| crystal | symmetry | theory | remark | result | expt. |
|---|---|---|---|---|---|
| In3NiNa4O8 | R-3m, No. 166 | r²SCAN+U | - | energy above hull 48 meV/atom; states at Fermi level 0.18 per eV per atom; unenhanced Sommerfeld coefficient 6.9 mJ/(mol K²); density 5.47 g/cm³ | - |
| rock-salt LaSb | - | DFT-PBEsol | - | mean linear thermal expansion coefficient at 300 K 10.54 10⁻⁶/K; mean Grüneisen parameter at 300 K 1.502; heat capacity at constant pressure at 300 K 49.70 J/(mol K); entropy at 298.15 K 86.18 J/(mol K) | - |
| VMnCuO4 | Cmcm, No. 63 | r²SCAN+U+rVV10, quasi-harmonic to first order, at constant pressure, with the electrons' part, if any | - | heat capacity at constant pressure at 300 K by r2SCAN+U 138.6 J/(mol K) | - |
| VB | P21/m, No. 11 | PBEsol+DMFT | - | electronic heat capacity coefficient γ 1.768 mJ/(mol K²) | - |
| Ru4Sc3Sb | R-3m, No. 166 | PBEsol+DMFT | - | electronic heat capacity coefficient γ 12.432 mJ/(mol K²) | - |
| AgY4S2 | Cmcm, No. 63 | DFT-r2SCAN | - | energy above hull 1 meV/atom; cohesive energy 5.02 eV/atom; states at Fermi level 0.47 per eV per atom; unenhanced Sommerfeld coefficient 7.77 mJ/(mol K²); density 5.12 g/cm³ | - |
| NbHf2Se2Te4 | P3m1, No. 156 | PBEsol+DMFT | - | electronic heat capacity coefficient γ 10.575 mJ/(mol K²) | - |
| Zn6AgNi5 | Cmmm, No. 65 | DFT-r2SCAN | - | energy above hull 38 meV/atom; cohesive energy 3.10 eV/atom; states at Fermi level 0.29 per eV per atom; unenhanced Sommerfeld coefficient 8.0 mJ/(mol K²); density 9.00 g/cm³ | - |
| Ag2S | P212121 | r²SCAN, harmonic | - | ratio of the lowest phonon gap's upper edge to its lower (1 if there is no gap) by r2SCAN 1.42; zero-point energy by r2SCAN 22.9 meV per atom; vibrational entropy at 298 K by r2SCAN 135.6 J/(mol K) | Ag2S (alpha, orthorhombic, P21/c): standard entropy 144.01 J/(mol K) (298 K) |
| MoSi2-type PdZr2 | I4/mmm, No. 139 | PET-OMAD-S (machine-learned potential) | - | lowest optical phonon at the zone centre (negative if imaginary) 110.7 cm⁻¹; mean linear thermal expansion coefficient at 300 K 11.76 10⁻⁶/K; mean Grüneisen parameter at 300 K 2.056; heat capacity at constant pressure at 300 K 73.59 J/(mol K); entropy at 298.15 K 117.12 J/(mol K) | - |
| IrLaCaGe2 | C2/m, No. 12 | DFT-r2SCAN | - | energy above hull 56 meV/atom; cohesive energy 5.00 eV/atom; states at Fermi level 0.48 per eV per atom; unenhanced Sommerfeld coefficient 5.70 mJ/(mol K²); density 7.53 g/cm³; formation energy with spin-orbit coupling -0.821 eV/atom | - |
| Ru4V3Sc | P4/mmm, No. 123 | DFT-r2SCAN | - | energy above hull 37 meV/atom; cohesive energy 5.79 eV/atom; states at Fermi level 0.86 per eV per atom; unenhanced Sommerfeld coefficient 16.24 mJ/(mol K²); density 8.90 g/cm³ | - |
| amorphous Si44Ge16Se26Te14 | - | r²SCAN+rVV10 | a learned potential made the glass | vibrational entropy at 300 K 3.88 k_B per atom; zero-point energy 40.5 meV/atom | - |
| Al3Ni2Ta | P4/mmm, No. 123 | PBEsol+DMFT | - | electronic heat capacity coefficient γ 5.040 mJ/(mol K²) | - |
| RuTa2Te4 | P-1, No. 2 | r²SCAN+rVV10 | - | energy above hull 11 meV/atom; cohesive energy 5.18 eV/atom; states at Fermi level 0.42 per eV per atom; unenhanced Sommerfeld coefficient 6.93 mJ/(mol K²); density 8.80 g/cm³; formation energy with spin-orbit coupling -0.410 eV/atom | - |
| SnCuSc | F-43m, No. 216 | DFT-r2SCAN | - | energy above hull 0.0 meV/atom; cohesive energy 4.33 eV/atom; states at Fermi level 0.14 per eV per atom; unenhanced Sommerfeld coefficient 1.02 mJ/(mol K²); density 6.34 g/cm³; formation energy with spin-orbit coupling -0.607 eV/atom | - |
| MgNiSi3 | Cmmm | DFT-r2SCAN | - | energy above hull 71 meV/atom; cohesive energy 4.28 eV/atom; states at Fermi level 0.22 per eV per atom; unenhanced Sommerfeld coefficient 2.65 mJ/(mol K²); density 3.63 g/cm³ | - |
| HgLi2Br4 | I-4, No. 82 | r²SCAN+rVV10 | - | vibrational entropy (50 K) 73.5 J/(mol K); vibrational entropy (100 K) 142.8 J/(mol K); vibrational entropy (200 K) 238.0 J/(mol K); vibrational entropy (298 K) 301.0 J/(mol K); vibrational entropy (600 K) 418.6 J/(mol K); vibrational entropy (1000 K) 506.8 J/(mol K) | - |
| Mo5W2Ta | I4/mmm, No. 139 | PBEsol+DMFT | - | electronic heat capacity coefficient γ 10.800 mJ/(mol K²) | - |
| NiGeP | P21/c, No. 14 | DFT-r2SCAN | - | energy above hull 47 meV/atom; cohesive energy 4.25 eV/atom; states at Fermi level 0.13 per eV per atom; unenhanced Sommerfeld coefficient 0.90 mJ/(mol K²); density 6.23 g/cm³ | - |
| Co3NbGe2 | P4/mmm, No. 123 | PBEsol+DMFT | - | electronic heat capacity coefficient γ 21.702 mJ/(mol K²) | - |
| InNiCa | Pnma, No. 62 | DFT-r2SCAN | - | energy above hull 47 meV/atom; cohesive energy 3.39 eV/atom; states at Fermi level 0.55 per eV per atom; unenhanced Sommerfeld coefficient 3.93 mJ/(mol K²); density 5.67 g/cm³ | - |
| Ru4HfY3 | P4/mmm, No. 123 | DFT-r2SCAN | - | energy above hull 29 meV/atom; cohesive energy 5.92 eV/atom; states at Fermi level 0.52 per eV per atom; unenhanced Sommerfeld coefficient 9.76 mJ/(mol K²); density 9.40 g/cm³; formation energy with spin-orbit coupling -0.436 eV/atom | - |
| Ag2RhTi | I4/mmm, No. 139 | PBEsol+DMFT | - | electronic heat capacity coefficient γ 4.712 mJ/(mol K²) | - |
| MnTa5 | C2/m, No. 12 | DFT-r2SCAN | - | energy above hull 69 meV/atom; cohesive energy 7.15 eV/atom; states at Fermi level 0.91 per eV per atom; unenhanced Sommerfeld coefficient 12.90 mJ/(mol K²); density 15.82 g/cm³; formation energy with spin-orbit coupling 0.011 eV/atom | - |
| Ni2V4P3 | Amm2, No. 38 | DFT-r2SCAN | - | energy above hull 12 meV/atom; cohesive energy 5.07 eV/atom; states at Fermi level 0.45 per eV per atom; unenhanced Sommerfeld coefficient 9.54 mJ/(mol K²); density 6.39 g/cm³ | - |
| Al9Pd2Sc3 | Immm, No. 71 | DFT-r2SCAN | - | energy above hull 58 meV/atom; cohesive energy 4.35 eV/atom; states at Fermi level 0.41 per eV per atom; unenhanced Sommerfeld coefficient 13.6 mJ/(mol K²); density 4.08 g/cm³ | - |
| Ti3C2P | P63/mmc, No. 194 | DFT-r2SCAN | - | energy above hull 1 meV/atom; cohesive energy 6.53 eV/atom; states at Fermi level 0.38 per eV per atom; unenhanced Sommerfeld coefficient 5.40 mJ/(mol K²); density 4.68 g/cm³ | - |
| Pd3Y2Si5 | Ibam, No. 72 | DFT-r2SCAN | - | energy above hull 19 meV/atom; cohesive energy 5.21 eV/atom; states at Fermi level 0.24 per eV per atom; unenhanced Sommerfeld coefficient 5.7 mJ/(mol K²); density 6.27 g/cm³ | - |
| Sn2KI6 | C2/m, No. 12 | r²SCAN+rVV10 | - | energy above hull 64 meV/atom; cohesive energy 2.53 eV/atom; states at Fermi level 0.13 per eV per atom; unenhanced Sommerfeld coefficient 2.88 mJ/(mol K²); density 4.30 g/cm³; formation energy with spin-orbit coupling -0.679 eV/atom | - |
| NiAs-type CuSn | - | DFT-PBEsol | - | entropy at 298.15 K 78.58 J/(mol K) | - |
| TaVC | Cm | PBEsol+DMFT | - | electronic heat capacity coefficient γ 3.102 mJ/(mol K²) | - |